Calculated properties

1. rock-salt zirconium mononitride in Fm-3m: r2SCAN energy of formation -1.9 eV/atom; vs experiment: formation enthalpy -87 kcal/mol (298 K)
2. HfTeSe in C2/m: r²SCAN+rVV10 energy of formation -1.3 eV/atom